Computed values

HfZr$_{3}$W$_{8}$ [R3m] / r²SCAN / W–W nearest-neighbor distance 2.69 Å / shortest Hf–W bond length 3.15 Å / shortest Zr–W bond length 3.15 Å
La$_{4}$RhGa$_{12}$ [Im$\bar{3}$m] / r²SCAN / shortest Rh–Ga bond length 2.59 Å / Ga–Ga nearest-neighbor distance 2.89 Å / shortest La–Ga bond length 3.14 Å
YNi$_{2}$B$_{2}$C [I4/mmm] / PBE0 / isotropic modulus of rigidity 77.4 GPa / E$_{iso}$ 205 GPa / Poisson's ratio (polycrystalline average) 0.325 / single-crystal elastic constant C11 295 GPa / single-crystal elastic constant C12 150 GPa / single-crystal elastic constant C13 154 GPa; vs lab value: C11 294 GPa (300 K, ultrasound), C12 145 GPa (300 K, time of flight), C13 125 GPa (300 K, ultrasound)
C30H28B2N2O4 [P-1] / r²SCAN+rVV10 / 2p-projected electron count per O site in the occupied bands 4.7 / occupied O 2p band centre relative to the VBM -3.90 eV / 2p-projected electron count per N site in the occupied bands 3.5 / occupied N 2p band centre relative to the VBM -5.69 eV
Mg$_{5}$In$_{2}$ [Cmcm] / r²SCAN / resistivity–mean free path product along the worst axis 20.1 ×10⁻¹⁶ Ω m²
CaCu(SeO$_{3}$)$_{2}$ [C2/c] / r²SCAN and HSE06 / max. polar LO freq. 877 cm-1
C$_{8}$H$_{8}$AgF$_{3}$N$_{4}$O$_{3}$S [P$\bar{1}$] / r²SCAN+rVV10 / ΔE$_{f}$ -0.48 eV per atom
pyrite-type SnO2 [Pa-3], Al on Sn's site / r²SCAN with HSE06 band edges (remark: further charges may be stable) / no. of unpaired e⁻ (charge +2) 1 / no. of unpaired e⁻ (charge +1) 0.00 / no. of unpaired e⁻ (charge -1) 0.00
ZnSnMo2O6 [R3] / r²SCAN+U / ΔE$_{f}$ -1.84 eV per atom
TeI$_{4}$ [I4$_{1}$/amd], -2.4% biaxial strain parallel to (001) / r²SCAN+D3(BJ) / mean atomic volume 41.4 Å3/atom
Dy$_{2}$Zr$_{2}$N$_{3}$ [C2/m] / r²SCAN / density ρ 8.46 g cm⁻³ / decomposition energy ΔE$_{d}$ (compound minus competing phases) 39 meV atom⁻¹ / N(E$_{F}$) 0.33 per eV per atom
CdInPSe [R3m], electrons / r²SCAN + SOC / Seebeck coefficient S at T = 900 K and doping concentration 1e+18 cm⁻³ -332 uV/K / Seebeck coefficient S at T = 900 K and doping concentration 1e+19 cm⁻³ -158 uV/K